When K2HoWO4(PO4) (space group Ibca, no. 73) is calculated with r²SCAN, the electron DOS mass m_de is 4.1 m_0, the effective density of states for electrons at T = 300 K is 2.1e+20 cm^-3, the energy of the next conduction band above the lowest one is 0.00 eV, the effective mass (holes) is 4.1 m_0, the hole density-of-states effective mass is 5.1 m_0 and the effective valence band density of states (300 K) is 2.9e+20 cm^-3.